First-principles data

AuAlSe2 [Ibam], Si on Al's site; r²SCAN+rVV10 with HSE06 band edges; E(+1/0) - E_VBM: 1.20 eV; E_CBM - E(+1/0): 0.83 eV; E(0/-1) - E_VBM: 1.27 eV; E_CBM - E(0/-1): 0.76 eV
CdSiSb2 [I-42d], Pm on Cd's site; r²SCAN+rVV10 with HSE06 band edges (remark: further charges may be stable; 4f levels left out); E(+1/-1) - E_VBM: 0.77 eV; E_CBM - E(+1/-1): 0.17 eV
amorphous Hf2Si2O5N2, interstitial Ag, mean over sites; HSE06 (remark: this method failed its lab check in oxides; a learned potential made the glass; the carrier often lies away from the defect); E(+2/+1) - E_VBM: 0.58 eV; E_CBM - E(+2/+1): 3.81 eV
Ba2Sc2(B2O5)(BO3)2 [C2/c, no. 15], O vacancy (VO), 8f site, fractional coordinates 0.01, 0.22, 1.0; r²SCAN with HSE06 band edges (remark: further charges may be stable); E(+2/0) - E_VBM: 3.52 eV; E_CBM - E(+2/0): 1.80 eV